r2SCAN run on Zr1.25Ti3.75Si3 in P6_3/mcm, no. 193, random solid solution finished: alloy formation energy relative to the end members = 37.6 meV atom⁻¹, interaction parameter Ω = 0.321 eV per shared site, volumetric mass density = 4.79 g/cc, volume in excess of the Vegard's law prediction = 0.7 %